- trigonal Na2GdF6 (P321, no. 150): r2SCAN energy above hull 73 meV/atom, cohesive energy 4.50 eV/atom, density 4.67 g/cm³
- monoclinic Zr5Ir (C2/m, no. 12): r2SCAN electrons per atom (filled shells, Zr 4d) 3.1, band centre from the Fermi level (filled shells, Zr 4d) -1.63 eV, electrons per atom (filled shells, Ir 5d) 8.0, band centre from the Fermi level (filled shells, Ir 5d) -3.30 eV
- tetragonal Pd4Pt4Sb (I4/mmm, no. 139): r2SCAN elastic constant (C11) 300 GPa, elastic constant (C12) 147 GPa, elastic constant (C13) 192 GPa, elastic constant (C33) 255 GPa, elastic constant (C44) 71.5 GPa, elastic constant (C66) 25.7 GPa
- C8H24AlGe2P (P-1): r2SCAN+rVV10 electrons per atom (filled shells, Al 3p) 1.5, electrons per atom (filled shells, Ge 4s) 1.1, band centre from the valence band top (filled shells, Ge 4s) -8.66 eV, electrons per atom (filled shells, Ge 4p) 2.1, electrons per atom (filled shells, C 2p) 3.6, band centre from the valence band top (filled shells, C 2p) -3.92 eV
- α-K2Hg3Sn2S8: PBE0 theoretical band gap 3.09 eV [experiment: band gap = 2.39 eV (α, orthorhombic)]
- BaNi4P2 (R-3m): r2SCAN colour CIELAB (L*) 74, colour CIELAB (a*) 6, colour CIELAB (b*) 9, colour CIELAB (C*) 11
- BiCuP2S6 (R-3): r2SCAN+rVV10 bulk modulus 29 GPa
- orthorhombic CdZn7Se2Te6 (Pmm2, no. 25), +0.8% biaxial strain in the (010) plane: HSEsol theoretical smallest direct gap 1.714 eV
- monoclinic LiYBr4 (P2/m, no. 10): HSE06 theoretical least direct gap 4.11 eV, theoretical band gap with spin-orbit coupling 4.02 eV
- hexagonal HfI3 (P63/mcm, no. 193): HSE06 theoretical band gap 0.00 eV
- perovskite ScCrO3(001) slab, O termination above 2 O and Sc: r2SCAN+U moment within spheres of topmost atoms (Cr) 2.31 μB
- tetragonal Zn3Al5(100) slab (P4/mmm, no. 123), Al (out of Zn2Al2) termination above 2 Al (out of ZnAl3), ZnAl2 (out of Zn2Al2) and ZnAl3 and, on the other side, Zn (out of Zn2Al2) termination above ZnAl (out of ZnAl3), Zn2Al (out of Zn2Al2) and ZnAl3: r2SCAN mean surface energy 0.97 J/m², mean tensile surface stress averaged over directions 1.7 N/m
- cubic TlRuO3 (Fd-3m, no. 227): r2SCAN volume 13.6 Å³ per atom
- Sr2Fe3O3Se2 (Pbam), at 600 K: r2SCAN cubic forces at classical thermal displacements percent of harmonic 28, four phonon percent of heat carrying phonons scattering 24, tunnelling percent of conductivity 33
- hexagonal ZrPtZn (P-62m, no. 189): PBEsol elastic Debye temperature 276.6 K
- chalcopyrite ZnSiAs2 (I-42d, no. 122): Boltzmann equation in r2SCAN share of the lattice thermal conductivity that is tunnelling between modes at 300 K by the Boltzmann equation in r2SCAN 0.72 %, ratio of the best direction's lattice thermal conductivity to the worst's at 300 K by the Boltzmann equation in r2SCAN 1.08, lattice thermal conductivity in its worst direction at 300 K by the Boltzmann equation in r2SCAN 20.90 W/(m K), mean width of the phonons, as a share of their frequency, at 300 K by the Boltzmann equation in r2SCAN 0.46 %, mean lattice thermal conductivity at 300 K by the Boltzmann equation in r2SCAN 22.01 W/(m K) [experiment: thermal conductivity = 0.14 W/(cm K) (300 K)]
- orthorhombic Mo4Co2NiAg (Pmm2, no. 25): HSE06 theoretical band gap 0.00 eV
- Nb5Ge (Cmmm): r2SCAN highest phonon energy 31 meV
- rhombohedral LiLa2FeO6 (R-3, no. 148): r2SCAN+U electrons per atom (filled shells, O 2p) 4.8, band centre from the valence band top (filled shells, O 2p) -2.00 eV
- triclinic Ni4CuAl (P-1, no. 2): r2SCAN mean Bader charge (Ni) -0.45 e, mean Bader charge (Cu) -0.18 e, mean Bader charge (Al) 1.97 e
- I-42d ZnGeAs2(110) on P-4m2 Si3Ge(112) [diamond structure (110)]: r2SCAN+rVV10 with HSE06 band edges valence offset (film less substrate) -0.0102 eV, conduction offset (film less substrate) 0.186 eV
- tetragonal CoCrWO6 (P42nm, no. 102): r2SCAN+U shifted to the HSE06 gap theoretical onset above band gap 0.33 eV, onset of direct absorption at 10 per μm 3.29 eV, direct absorption at 589 nm 0.00 per μm, efficiency of an ideal solar cell 0.5 μm thick by direct absorption 9.8 %
- monoclinic RuAsTe (P21/c, no. 14), ruthenium vacancy defect: r2SCAN with HSE06 band edges (remark: further charges may be stable) unpaired electrons (charge +1) 1, unpaired electrons (charge -1) 1, unpaired electrons (charge -2) 0.00
- rhombohedral TiNbC2 (R-3m, no. 166): r2SCAN formation energy -0.84 eV per atom
- NaZn(SO4)F (C2/c), (110) surface, ending in O over NaSO, from the bulk band edges: HSE06 surface ionization energy 9.13 eV
- rhombohedral SrMoF6 (R-3, no. 148): r2SCAN+U and HSE06 static dielectric constant 5.8
- tetragonal Sr2Ag3AlSn4 (P-4m2, no. 115), neutral silver vacancy defect (5-fold site), 30-atom cell: r2SCAN density of states within about 0.4 eV of the Fermi level 0.297 states/eV per atom
- cubic CaYCuGa (F-43m, no. 216): SG4 formation energy -0.31 eV per atom
- FeTi3Te6 (R-3): r2SCAN states at Fermi level with spin-orbit coupling 0.40 per eV per atom
- tetragonal TlGaTe2 (I4/mcm, no. 140): r2SCAN+rVV10 elastic constant (C11) 43.7 GPa, elastic constant (C12) 19.8 GPa, elastic constant (C13) 16.9 GPa, elastic constant (C33) 73.2 GPa, elastic constant (C44) 18.4 GPa, elastic constant (C66) 15.0 GPa
- monoclinic Hg5N4 (C2/m, no. 12): r2SCAN+rVV10 nearest neighbours (N–N) 1.10 Å, nearest neighbours (Hg–Hg) 3.12 Å
- orthorhombic Co2Mn3O8 (Pmn21, no. 31): r2SCAN+U formation energy -1.72 eV per atom